Calculated properties

With r2SCAN+rVV10, we obtain for monoclinic Sr4SnAt4 (C2/m) a mean Bader basin volume (Sr) of 22.3 Å³, a mean Bader basin volume (Sn) of 61.6 Å³ and a mean Bader basin volume (At) of 60.7 Å³.
Calculations on TiSn2SSe5 (P3m1) with rVV10 yield a formation energy of -0.56 eV per atom.
With r²SCAN, we obtain for La4Ir2Pt (I-42d) a mean Bader charge (La) of 1.37 e, a mean Bader charge (Ir) of -1.89 e and a mean Bader charge (Pt) of -1.68 e.
With r²SCAN, we obtain for a hexagonal TaMoAs2(10-12) slab (P-6m2) a surface energy of 1.66 J/m².
Calculations on monoclinic CuNi2Te3 (P2_1/m) with r2SCAN+rVV10 yield a states at the Fermi level of 0.53 per eV per atom.
Calculations on trigonal YCu3(OH)6Cl3 (P-3m1) with HSE06 yield a sizes of the largest moments within atomic spheres (Cu) of 0.77 μB.
With r²SCAN, we obtain for orthorhombic Nb8Ga (Fmmm) a width of hyperbolic range of 0.00 eV and a mean interband ε2 from 800 to 2500 nm of 85.
With HSE06, we obtain for triclinic MgCr2F12 (P-1) a sizes of the largest moments within atomic spheres (Cr) of 0.83 μB.
Calculations on monoclinic KFeMo2O8 (C2/c) with r2SCAN+U yield an electrons per atom (filled shells, O 2p) of 4.8 and a band centre from the valence band top (filled shells, O 2p) of -1.89 eV.
Calculations on rhombohedral TiCu4As2P2 (R-3m) with r2SCAN+rVV10 yield a formation energy of -0.29 eV per atom.
Calculations on interstitial K (K_i) diffusion in zinc-blende ZnTe (F-43m) (charge state +1) with HSE06 (remark: The lowest form's or the saddle's largest moves, in the smaller cell and then in HSE06, add up to over 0.8 Å, so HSE06's value is less sure) yield a migration barrier (in all three dimensions) of 1.07 eV.
Calculations on monoclinic CuGaTeSe (Cc) with r2SCAN with spin–orbit coupling (remark: The undoped crystal's own electrons and holes change the coefficient by 10 μV/K or more up to 10¹⁹ per cm³ at 900 K, and the second set's often at heavier doping and lower temperature too. Those values hang on the gap, and on giving electrons and holes the same relaxation time. r2SCAN usually makes a gap too narrow. HSE06 gives these bands a gap of 1.26 eV) yield a undoped conductivity over relaxation time (third, 300 K) of 6e-06 ×10¹⁸ per Ω m s, a undoped conductivity over relaxation time (third, 600 K) of 0.0071 ×10¹⁸ per Ω m s and a undoped conductivity over relaxation time (third, 900 K) of 0.094 ×10¹⁸ per Ω m s.
Calculations on tetragonal Y2AlSnC (P4/mmm) with r²SCAN yield an interband ε2 (3 eV) of 13 and an interband ε2 (5 eV) of 7.0.
Calculations on the Hg vacancy in monoclinic HgZn2Te3 (Cc) (growth conditions most conducive to defect formation) with r2SCAN+rVV10 with HSE06 band edges yield a formation energy with Fermi level at valence band top (charge +2) of 2.15 eV, a formation energy with Fermi level at valence band top (charge 0) of 1.96 eV, a formation energy with Fermi level at valence band top (charge -1) of 1.99 eV and a formation energy with Fermi level at valence band top (charge -2) of 2.10 eV.
Calculations on tetragonal InGaAlTe4 (I-4) with HSEsol yield a density of states within about 0.4 eV of the Fermi level of 0.234 states/eV per atom.
With Boltzmann equation in PET-MAD, on a structure that the potential relaxed and DFT didn't, with Ta's mass set to 121.8, we obtain for hexagonal LaTiTaO6 (P6_322) (temperature: 300, mass of: Ta, mass: 121.8) a share of the lattice thermal conductivity that is tunnelling between modes at 300 K by the Boltzmann equation in a learned potential, with one element's mass changed of 17.78 %, a share of the heat-carrying phonons' scattering that is by four-phonon collisions at 300 K by the Boltzmann equation in a learned potential, with one element's mass changed of 14.8 %, a free path beyond which half of the heat is carried at 300 K by the Boltzmann equation in a learned potential, with one element's mass changed of 13.0 nm, a lattice thermal conductivity along a at 300 K by the Boltzmann equation in a learned potential, with one element's mass changed of 2.85 W/(m K), a lattice thermal conductivity along b at 300 K by the Boltzmann equation in a learned potential, with one element's mass changed of 2.85 W/(m K) and a lattice thermal conductivity along c at 300 K by the Boltzmann equation in a learned potential, with one element's mass changed of 2.44 W/(m K).